Computed values

| Formula | Space group | System | Theory | Remark | Result |
|---|---|---|---|---|---|
| monoclinic SrSiN2 | P2_1/c | substitutional S impurity at the N site (S_N), 4e (0.29, 0.09, 0.92) | HSE06 | further charges may be stable | trap level E_t − E_v (0/+1) 3.15 eV; donor ionization energy (0/+1) 0.92 eV; acceptor ionization energy (−1/0) 3.84 eV; trap depth E_c − E_t (−1/0) 0.24 eV; trap level E_t − E_v (−3/−1) 3.89 eV; trap depth E_c − E_t (−3/−1) 0.18 eV |
| monoclinic As2Se3 | - | As vacancy defect (Vac_As), 4e (0.11, 0.18, 0.49) | HSE06 | further charges may be stable | trap level E_t − E_v (−1/+1) 0.92 eV; trap depth E_c − E_t (−1/+1) 1.15 eV; trap level E_t − E_v (−3/−1) 1.75 eV; trap depth E_c − E_t (−3/−1) 0.33 eV |
| monoclinic Bi2Se3 | C2/m | substitutional F impurity at the Se site (F_Se), atomic position 4i: 0.43, 0, 0.14 | DD-RSH-CAM | - | trap level E_t − E_v (0/+1) 0.80 eV; donor ionization energy (0/+1) 0.00 eV |
| takedaite (Ca3(BO3)2) | - | Ca vacancy defect (Vac_Ca) | r2SCAN with HSE06 band edges | further charges may be stable | trap level E_t − E_v (−1/+2) 0.47 eV; trap depth E_c − E_t (−1/+2) 6.28 eV; trap level E_t − E_v (−2/−1) 1.93 eV; trap depth E_c − E_t (−2/−1) 4.82 eV |
| rhombohedral BaTa2V2O11 | R-3m | O vacancy defect (Va_O), Wyckoff position 9d at (0.5, 0, 0.5) | DD-RSH-CAM | further charges may be stable; By its imaginary polar vibration the perfect crystal would distort at 0 K, and these numbers are for the undistorted form | trap level E_t − E_v (+1/+2) 3.69 eV |
| tetragonal AgCuGa2Se4 | I-4 | Se self-interstitial (Se_i) | HSE06 | - | trap level E_t − E_v (0/+1) 0.06 eV; donor ionization energy (0/+1) 1.25 eV |
| monoclinic ZrO2 | - | pair made of a substitutional Y impurity at the Zr site and a substitutional Sr impurity at the Zr site (Y_Zr–Sr_Zr) | PBE0 | the host may rearrange around Sr_Zr–Y_Zr(-1) | trap level E_t − E_v (−3/−1) 2.04 eV |
| rhombohedral Cd4ZnS5 | R3m | Cd vacancy defect (Vac_Cd), Wyck. 3a, frac. coords. 0 0 0.2 | HSE06 | - | trap level E_t − E_v (+2/+4) 0.21 eV; trap depth E_c − E_t (+2/+4) 1.99 eV; trap level E_t − E_v (0/+2) 0.73 eV; trap depth E_c − E_t (0/+2) 1.46 eV; trap level E_t − E_v (−2/0) 1.03 eV; trap depth E_c − E_t (−2/0) 1.16 eV |
| orthorhombic TiGeO4 | Cmmm | substitutional N impurity at the O site (N_O), 4h site at (0.2, 0, 0.5) | HSE06 | - | acceptor ionization energy (−1/0) 1.35 eV; trap depth E_c − E_t (−1/0) 1.55 eV |
| trigonal SnB2O3F2 | P31m | Sn vacancy defect (Vac_Sn) | DD-RSH-CAM | further charges may be stable | trap level E_t − E_v (−2/−1) 0.99 eV; trap depth E_c − E_t (−2/−1) 6.19 eV |
| trigonal Mg2ZnP2 | P3m1 | antisite Zn on the P sublattice (Zn_P), Wyck. 1a, frac. coords. 0 0 0.61 | HSE06 | further charges may be stable | trap level E_t − E_v (+1/+3) 0.54 eV; trap depth E_c − E_t (+1/+3) 1.11 eV; trap level E_t − E_v (0/+1) 0.86 eV; donor ionization energy (0/+1) 0.79 eV; acceptor ionization energy (−1/0) 0.99 eV; trap depth E_c − E_t (−1/0) 0.66 eV |
| tetragonal RbNaS | P4/nmm | S self-interstitial (S_i) | r2SCAN+rVV10 with HSE06 band edges | - | trap level E_t − E_v (+1/+2) 0.02 eV; trap depth E_c − E_t (+1/+2) 3.45 eV; trap level E_t − E_v (0/+1) 0.25 eV; donor ionization energy (0/+1) 3.21 eV; trap level E_t − E_v (−2/0) 3.33 eV; trap depth E_c − E_t (−2/0) 0.13 eV |
| Cu2Ga2SeS3 | C2 | Ga on Cu's site | HSE06 | further charges may be stable | trap level E_t − E_v (0/+2) 1.28 eV; trap depth E_c − E_t (0/+2) 0.65 eV |
| t-LaNbO4 | - | substitutional Eu impurity at the La site (Eu_La) | HSE06 | - | acceptor ionization energy (−1/0) 4.00 eV; trap depth E_c − E_t (−1/0) 1.78 eV |
| kesterite Cu2ZnSnSe4 | - | H interstitial (H_i) | HSE06 | further charges may be stable | trap level E_t − E_v (−1/+1) 0.86 eV; trap depth E_c − E_t (−1/+1) 0.13 eV |
| CaMgSi2O6 | C2/c | Mg vacancy | HSE06 | - | trap level E_t − E_v (−2/−1) 2.09 eV; trap depth E_c − E_t (−2/−1) 4.41 eV |